Computed values

Cs2CrBr4 in Cmce by PBE -> volume of the unit cell (Z = 4) 1074 Å³
Sr3MgSi2O8 in C2/c by r2SCAN -> volume of the unit cell (56 atoms) 715.7 Å³
Na3Ag2F4Br in No. 8 by HSE06 -> volume of the unit cell 334.7 Å³, number of formula units Z 2, volume per atom 16.74 Å³
Ag3NiIn2 in No. 6 by HISS (remark: doubtful: it relaxed to a cell whose proportions differ from the given one's by over 8%) -> volume of the unit cell 105.1 Å³, number of atoms in the cell 6, volume per atom 17.52 Å³
Mg2GdLi in I4/mmm by PBEsol -> volume of the unit cell 192.1 Å³, number of formula units Z 2, volume per atom 24.02 Å³
Hf3TiS2Se6 in No. 5 by rev-vdW-DF2 -> volume of the unit cell 561.9 Å³, number of formula units Z 2, volume per atom 23.41 Å³
Ba2Sr2ZrW3O6N6 in No. 5 by r2SCAN+rVV10 -> volume of the unit cell 536.8 Å³, number of formula units Z 2
CaCu2AgAs2 in No. 164 by r2SCAN -> volume of the unit cell 109.1 Å³, number of formula units Z 1
GaAlCl4 in No. 121 by r2SCAN+D4 -> volume of the unit cell 338.3 Å³, number of atoms in the cell 12
PbGe3 in No. 115 by LDA -> volume of the unit cell 106.9 Å³, number of formula units Z 1, volume per atom 26.72 Å³
Zr2Se3 in No. 12 by r2SCAN+rVV10 -> volume of the unit cell (20 atoms) 457.6 Å³
NaB2N2 in No. 4 by r2SCAN+rVV10 -> volume of the unit cell (10 atoms) 169.7 Å³
CsNbBr3Cl3 in R3m by HSEsol -> volume of the unit cell (hexagonal axes, Z = 3) 872.2 Å³
fcc Ag by optB88-vdW -> volume of the unit cell (4 atoms) 72.98 Å³
VCr2Mn3 in No. 123 by r2SCAN -> volume of the unit cell 66.75 Å³, number of atoms in the cell 6, volume per atom 11.13 Å³
Bi2Se2Cl7 in No. 85 by r2SCAN+rVV10 -> volume of the unit cell 1147 Å³, number of formula units Z 4, volume per atom 26.06 Å³